Simulation summary

crystal; space group; system; theory; remark; result
Rb₂CeSc₂S₆; No. 12; -; r2SCAN+rVV10; -; "Sc–S nearest-neighbor distance 2.61 angstrom; Ce–S nearest-neighbor distance 2.71 angstrom; Rb–S nearest-neighbor distance 3.27 angstrom"
YAgTe2; P-421m; F on Te's site, in the growth that favours it most; r2SCAN+rVV10 with HSE06 band edges; further charges may be stable; formation energy ΔEf with the Fermi level at the center of the bandgap 2.22 eV
PtIn₁₆Sb₁₅; No. 119; -; r²SCAN; -; "mass density 5.78 g cm⁻³; energy relative to competing phases 70 meV/atom; E_coh per atom 2.78 eV/atom; N(EF) 0.15 per eV per atom"
C18H10O2; P21/c; -; r2SCAN+D3(BJ); -; atomic volume 10 A^3/atom
In3GaSb4; I-42m; (110) surface, ending in Sb over 2 In, from the bulk band edges; r2SCAN+rVV10; -; surface ionisation energy 4.7 eV
TiAgF₆; No. 2; +1.5% (001) biaxial strain; r²SCAN; -; longest Ti bond length in the first coordination shell 1.900 angstrom
Ca₂Ni₃GaSi₄; No. 115; -; r²SCAN; -; "elastic modulus c11 198 GPa; elastic modulus c12 48.0 GPa; elastic modulus c13 86.2 GPa; elastic modulus c33 185 GPa; elastic modulus c44 65.1 GPa; elastic modulus c66 42.4 GPa"
Hf2NbGe2; P4/mbm; -; r²SCAN; -; atomic volume 18 A^3/atom
CmSeBr; No. 14; -; r2SCAN+rVV10; -; atomic volume 29 A^3/atom
SrCaInN; No. 63; -; r²SCAN; -; "unscreened free-carrier plasma energy ħω_p 2.54 eV; lowest of the three principal unscreened plasma energies 0.60 eV; lowest plasmon energy ħω_pl 5.71 eV; solar energy absorption of an opaque layer 56 %; T_vis of a 10 nm film 38 %; spectral width of the hyperbolic regime 1.01 eV"
LuY₃O₆; No. 5; temp. 600 K; r²SCAN; -; "lattice thermal conductivity κL of an individual 100 nm crystallite along the a axis 3.3 W m⁻¹ K⁻¹; lattice thermal conductivity κL of an individual 100 nm crystallite along the b axis 3.1 W m⁻¹ K⁻¹; intragrain lattice thermal conductivity along c for a grain size of 100 nm 3.1 W m⁻¹ K⁻¹"
ScMn6Sn4Ge2; Amm2; -; r²SCAN; -; formation energy per atom -0.2 eV/atom
RbLi₂ScBr₆; No. 148; -; r2SCAN+rVV10; -; effective mass of electrons 7.70 m_e
MnCmO₄; No. 141; -; r2SCAN+U; -; "abs(m_spin) on Mn (SOC) 1.62 Bohr magnetons; magnitude of the Cm spin magnetic moment with spin-orbit coupling 6.20 Bohr magnetons"
GeSc₂S₄; No. 12; -; GGA-PBEsol; -; calculated band gap 0.4 eV
Ni₈SnAs₂; No. 2; -; r²SCAN; -; formation energy per atom -0.2 eV/atom